{"formula": "Mg2AgAlTe4", "sg": "I-42m", "xc": "PBEsol+D3(BJ)", "computed bandgap energy [eV]": 1.6}
{"formula": "CuNi2Hf", "sg": "Pmmn", "xc": "r²SCAN", "mean Bader atomic volume of hafnium [Å^3]": 12.5, "mean Bader atomic volume of nickel [Å^3]": 13.4, "mean Bader atomic volume of copper [Å^3]": 12.8}
{"formula": "Zn5Rh6Sb", "sg": "Immm", "xc": "r²SCAN", "EFG Vzz (Sb) [×10²¹ V/m²]": -2.03, "antimony electric field gradient (EFG) asymmetry parameter": 0.29, "Sb quadrupolar coupling constant CQ (absolute value) [MHz]": 26.7, "frequency of the uppermost Sb NQR line [MHz]": 7.88}
{"formula": "spinel V2MgO4", "sg": "Fd-3m", "case": "ε_[001] = -1.6%, uniaxial", "xc": "PBEsol+SOC", "remark": "not the ground state", "total magnetic moment per atom [μ_B/atom]": 0.6}
{"formula": "AlGa2N2Sb", "sg": "Cm", "xc": "r²SCAN+SOC", "computed bandgap energy [eV]": 0.0}
{"formula": "VAlO3", "sg": "R-3", "case": "(2-1-13) surface", "xc": "r²SCAN", "surface energy σ [J/m2]": 1.7}
{"formula": "GeTe2", "sg": "C2/c", "xc": "r²SCAN+rVV10", "Ge 4s orbital occupancy per atom": 1.4, "EF-referenced center of mass of the occupied Ge 4s partial DOS [eV]": -9.11, "Ge 4p orbital occupancy per atom": 2.4, "Te 5s orbital occupancy per atom": 1.8, "EF-referenced center of mass of the occupied Te 5s partial DOS [eV]": -10.63, "Te 5p orbital occupancy per atom": 4.2}
{"formula": "SnCu2LaN", "sg": "Cmcm", "xc": "r²SCAN", "N quadrupolar coupling constant CQ (absolute value) [MHz]": 2.23, "frequency of the uppermost N NQR line [MHz]": 1.82}
{"formula": "Al4GeTe", "sg": "P4/nmm", "xc": "r²SCAN+rVV10", "ρ [g/cc]": 4.24, "energy above the lowest-energy combination of other phases [meV atom⁻¹]": 227, "atomization energy per atom [eV/atom]": 3.53, "total DOS at the Fermi energy [per eV per atom]": 0.29}
{"formula": "AuNaTe", "sg": "P63/mmc", "xc": "r²SCAN+rVV10", "opaque-surface solar absorptance α_sol [%]": 70, "VLT (10 nm film) [%]": 59, "hyperbolic window width [eV]": 0.00, "mean imaginary part of the interband dielectric function from 800 to 2500 nm": 8.3}
{"formula": "SnAl4Sb2Se", "sg": "I-42m", "xc": "r²SCAN", "bulk modulus K [GPa]": 54}
{"formula": "CrCoS2Br2", "case": "ultrathin sheet, uniaxially strained by -2% along a shortest lattice vector", "xc": "PBEsol", "a-axis length [angstrom]": 3.340, "b [angstrom]": 9.023, "mean NN distance [angstrom]": 2.306, "thickness between the outermost atoms [angstrom]": 5.804, "shortest S–neighbor distance in the first coordination shell [angstrom]": 2.199, "distance from S to its farthest first-shell neighbor [angstrom]": 2.396}
{"formula": "Li20Ni6N9", "sg": "P-62m", "case": "double counting: fixed, bands: r2scan, kelvin: 600", "xc": "r²SCAN+DMFT at 600 K with a fixed double counting, paramagnetic", "paramagnetic DMFT band gap [eV]": 0.0, "maximum persistent local moment μ_loc (one Cartesian component, paramagnetic DMFT) [μ_B]": 0.47, "largest instantaneous local magnetic moment along one axis from DMFT [μ_B]": 1.11}
{"formula": "Mn2LaBaO6", "sg": "P4/mmm", "xc": "r²SCAN+U", "volume-normalized absorption cross section of a small nanosphere in water (400–700 nm) [μm²/μm³]": 14, "volume-normalized absorption cross section of a small nanosphere in water (700–1350 nm) [μm²/μm³]": 23}
{"formula": "Pt5Ce", "sg": "P6/mmm", "xc": "r²SCAN", "free-carrier plasma frequency [eV]": 4.17, "√⟨v_F²⟩ [×10⁵ m/s]": 3.56, "resistivity–mean free path product (ρλ) [×10⁻¹⁶ Ω m²]": 11.4, "minimum plasma frequency [eV]": 3.64, "ωp,max [eV]": 5.05, "product of bulk resistivity and mean free path (ρ0λ) along the optimal axis [×10⁻¹⁶ Ω m²]": 8.20}
{"formula": "Ni2Y", "sg": "P6/mmm", "xc": "r²SCAN", "Im ε_inter at ħω = 0.5 eV": 46, "Im ε_inter at ħω = 0.75 eV": 35, "Im ε_inter at ħω = 1 eV": 34, "Im ε_inter at ħω = 1.25 eV": 26, "Im ε_inter at ħω = 1.5 eV": 27, "Im ε_inter at ħω = 2 eV": 28}
{"formula": "Ag2Ca2Ba3", "sg": "C2/m", "xc": "r²SCAN", "resistivity–mean free path product along the worst axis [×10⁻¹⁶ Ω m²]": 29.7, "current spin polarization [%]": 10}
{"formula": "amorphous MgAl2O4", "case": "Ti on Mg's site, mean over sites, Fermi level at the valence band's top, against ω-Ti and hcp Mg", "xc": "r²SCAN", "remark": "the same calculation in HSE06 failed its lab check; a learned potential made the glass", "E_f (q = +2) [eV]": -4.08, "E_f (q = +1) [eV]": -1.98, "E_f (q = 0) [eV]": 1.53, "E_f (q = -1) [eV]": 5.93}
{"formula": "Ga6Ag5Mg", "sg": "C2/m", "xc": "r²SCAN", "unscreened Drude plasma energy [eV]": 8.00, "lowest principal unscreened plasma frequency [eV]": 6.61, "first (lowest) plasmon energy [eV]": 11.39, "−Re(ε)/Im(ε) at a wavelength of 633 nm": 1.7, "opaque-surface solar absorptance α_sol [%]": 16, "VLT (10 nm film) [%]": 21}
{"formula": "Pt4Sc5Si6", "sg": "Immm", "xc": "r²SCAN", "real part of the dielectric constant at a wavelength of 633 nm": 11, "imaginary permittivity ε″ at 633 nm": 18}
{"formula": "Zn9Pd4Sc11", "sg": "Cmmm", "xc": "r²SCAN", "EFG Vzz (Pd) [×10²¹ V/m²]": 8.23, "palladium electric field gradient (EFG) asymmetry parameter": 0.37, "Pd quadrupolar coupling constant CQ (absolute value) [MHz]": 131, "frequency of the uppermost Pd NQR line [MHz]": 38.4}
{"formula": "TaBaF7", "sg": "Pa-3", "case": "substitutional Ti on the Ta site (Ti_{Ta})", "xc": "r²SCAN with HSE06 band edges", "remark": "further charges may be stable", "number of unpaired electrons per defect of charge 0": 1, "number of unpaired electrons per defect of charge -1": 0.00, "number of unpaired electrons per defect of charge -2": 1}
{"formula": "ordered In0.5Ga0.5Te", "sg": "R3m", "case": "temperature: 300", "xc": "r²SCAN+rVV10", "phonon thermal conductivity κph in the direction where it is highest, from the Boltzmann equation with r2SCAN at 300 K [W/m·K]": 10.48, "isotropic average of the lattice thermal conductivity tensor at 300 K without isotopic disorder (phonon Boltzmann equation, r2SCAN meta-GGA) [W/m·K]": 7.56, "four-phonon scattering fraction for heat-carrying modes at 300 K from the Boltzmann transport equation with r2SCAN [%]": 14.7, "thermal-conductivity-weighted median phonon mean free path at 300 K from r2SCAN BTE calculations [nm]": 86.0, "aa component of the lattice thermal conductivity tensor at 300 K (BTE with r2SCAN force constants) [W/m·K]": 10.48, "lattice thermal conductivity along the b axis at 300 K (BTE, r2SCAN) [W/m·K]": 10.48}
{"formula": "KFe2(HSeO3)(SeO3)3", "sg": "P2", "xc": "r²SCAN+U", "elastic tensor component C46 [GPa]": -3.5}
{"formula": "Ga2InTe3", "sg": "C2/m", "case": "H interstitial defect (H_{i}), in the growth regime where the defect forms most readily", "xc": "r²SCAN+rVV10 with HSE06 band edges", "defect formation enthalpy with the Fermi energy at midgap [eV]": 1.54}
{"formula": "MnAl2TeO8", "sg": "Cmmm", "xc": "r²SCAN+U", "enthalpy of formation [eV/atom]": -2.3}
{"formula": "Zn2Si", "sg": "Fm-3m", "case": "(001) in-plane biaxial strain of +2%", "xc": "r²SCAN", "average volume per atom [Å³/atom]": 17}
{"formula": "ordered Zr2.5Ti0.5Au", "sg": "P-4m2", "xc": "r²SCAN", "total magnetic moment per atom [μ_B/atom]": 0.0}
{"formula": "D019 MoCo3", "sg": "P63/mmc", "case": "Co and Mo on each other's sites, charge: 0", "xc": "r²SCAN", "antisite pair formation energy (nearby sites) [eV]": 1.41}
{"formula": "NaCeSe2", "sg": "R-3m", "xc": "r²SCAN+rVV10", "remark": "without LO-TO splitting", "top zone-centre optical mode [cm⁻¹]": 185}
{"formula": "ordered ZnTe0.5S0.5", "sg": "P-4m2", "xc": "r²SCAN+rVV10", "ρ [g/cc]": 5.13, "energy above the lowest-energy combination of other phases [meV atom⁻¹]": 66, "atomization energy per atom [eV/atom]": 2.92}
{"formula": "hexagonal CrH", "xc": "PBE", "average volume per atom [Å³/atom]": 7}